Computed values

Crystal, Symmetry, Method, Total magnetic moment per atom [μ_B/atom]
tetragonal NiPZr4, I422, r2SCAN, 0.0
Rb2AgVSe4, Fddd, r2SCAN+rVV10, 0.0